DFT results

compound & space group & case & method & remark & result \\
\hline
tetragonal CuAlSe$_2$ (110) covered by cubic ZnS (110) & - & - & r2SCAN+rVV10 with HSE06 band edges & this method missed its lab check & conduction band offset ΔE$_c$ (positive if lower in CuAlSe$_2$) 0.07 eV \\
LaMnGa$_6$ & P4/mmm & - & DFT (r2SCAN) & - & elastic shear modulus 21.3 GPa; E 58.3 GPa; Poisson's ratio (μ) 0.37; crystallographic density D$_x$ 6.70 g/cc; bulk modulus B 74.3 GPa \\
BaCaSn2O6 & Amm2 & - & SevenNet-l3i5 (machine-learned potential) & - & formation energy -2.13 eV atom⁻¹ \\
BaTiS$_3$ (barium titanium sulfide) & Cc & (110) facet & DFT (r2SCAN) & - & surface energy σ 0.32 J m-2 \\
Ag$_2$CdSiSe$_2$S$_2$ & Fmm2 & - & r2SCAN + SOC & The undoped crystal's own electrons and holes change the coefficient by 10 μV/K or more up to 10¹⁸ per cm³ at 900 K, and the second set's often at heavier doping and lower temperature too. Those values hang on the gap, and on giving electrons and holes the same relaxation time. r2SCAN usually makes a gap too narrow. HSE06 gives these bands a gap of 1.54 eV & undoped electrical conductivity over relaxation time along the a axis at 600 K 0.00064 ×10¹⁸ per Ω m s; undoped electrical conductivity over relaxation time along the a axis at 900 K 0.025 ×10¹⁸ per Ω m s; σ$_{bb}$/τ at zero doping and T = 600 K 0.00057 ×10¹⁸ per Ω m s; σ$_{bb}$/τ at zero doping and T = 900 K 0.022 ×10¹⁸ per Ω m s; ratio of c-axis electrical conductivity to relaxation time at 600 K without doping 0.00039 ×10¹⁸ per Ω m s; ratio of c-axis electrical conductivity to relaxation time at 900 K without doping 0.015 ×10¹⁸ per Ω m s \\
Cu2MgSiSe2S2 & Fmm2 & V on Mg's site, in the growth that favours it most & r2SCAN with HSE06 band edges & further charges may be stable & energy of defect formation with the Fermi level at the gap centre 1.10 eV \\
CoPtPd$_5$ & R3m & - & DFT (r2SCAN) & - & magnetic moment per atom 0.56 μB per atom \\
Rb$_2$NaInI$_4$ & P2/m & $\mathrm{Tl_{In}}$, 1/4 substitution & DD-r2SCANH & - & computed widest gap in the density of states around E$_F$ 4.628 eV; computed energy gap between occupied and unoccupied states 4.628 eV \\
Al$_{0.25}$Hf$_{0.125}$O$_{0.625}$ glass & - & $\mathrm{Si_{Al}}$ & hybrid DFT (HSE06) & this method missed its lab check; a learned potential made the glass; only 2 of 6 sites gave a value & std. dev. over sites, vertical level vs. VBM, 0 → -1 0.80 eV \\
Pd$_4$CoNi & P4/nmm & - & hybrid DFT (HSE06) & - & magnetic moment per atom 0.77 μB per atom \\
Hf$_2$Pd$_2$InBi(001) & I$\bar{4}$2d & terminated by a half-occupied layer of Pd, with Hf$_2$InBi beneath, from the bulk band edges & hybrid DFT (HSE06) & - & surface EA 3.73 eV \\
MoTe$_2$/WSSe bilayer & - & - & r2SCAN+rVV10 with HSE06 band edges & this method failed a lab check: barrier for holes & valence band offset ΔE$_v$ (positive if lower in MoTe$_2$) -0.161 eV \\
Bi$_{14}$Mo$_5$O$_{36}$(100) & C2 & O-terminated, with Bi beneath, from the bulk band edges & DFT (r2SCAN) & - & surface EA 3.56 eV \\
Ca$_2$SnSe$_4$ & Pnma & - & r2SCAN+rVV10 & - & stiffness coefficient c$_{44}$ 16.2 GPa; stiffness coefficient c$_{55}$ 16.6 GPa; stiffness coefficient c$_{66}$ 13.0 GPa \\
ordered MgTe$_{0.75}$S$_{0.25}$ & Pmn2$_1$ & p-type conduction & HSE06 + SOC & - & thermopower at 300 K for a doping level of 1e+18 cm⁻³ 576 μV K⁻¹; thermopower at 300 K for a doping level of 1e+19 cm⁻³ 380 μV K⁻¹; thermopower at 300 K for a doping level of 1e+20 cm⁻³ 202 μV K⁻¹; thermopower at 300 K for a doping level of 1e+21 cm⁻³ 68 μV K⁻¹ \\
Zr3CoAl3Ge2 & P-62m & - & r2SCAN + SOC & - & spin magnetization μ₀M 0.11 T \\